DFT results

Crystal; Space group; Functional; Result
orthorhombic CsClF; Pbam, #55; r²SCAN+rVV10; "cell volume 425.5 Å³; number of atoms in the cell 12"
tetragonal SbAl; I4_1/amd, #141; PET-OMAD-S (machine-learned potential); unit cell volume (Z = 4) 177.9 Å³
antiperovskite Mg3NSb; -; TM; "unit-cell volume 80.89 Å³; number of atoms in the cell 5"
tetragonal Ir2NiSi6; I4/mmm, #139; r2SCAN; "unit-cell volume 261.4 Å³; number of atoms in the cell 18"
Na2PdC2; P-3m1; HSE06; cell volume V (Z = 1) 91.10 Å³
rhombohedral Si4GeSn3; R3, #146; r2SCAN; "volume of the unit cell (hexagonal axes) 559.7 Å³; number of formula units Z 3"
rock-salt SnSe; -; PBEsol; "cell volume V 208.9 Å³; number of atoms in the cell 8; volume per atom 26.11 Å³"
Lu2ReAl; Fm-3m; r2SCAN; unit cell volume (16 atoms) 319.7 Å³